Task: estimate the BEEF-vdW result for BiAg2In [Pmmn, No. 59] (remark: doubtful: it relaxed to a cell whose proportions differ from the given one's by over 8%).
Answer: cell volume V 201.6 Å³ and number of atoms in the cell 8

Q: What does r²SCAN give for Nb2CGa MAX phase?
A: The volume of the unit cell (8 atoms) is 115.6 Å³.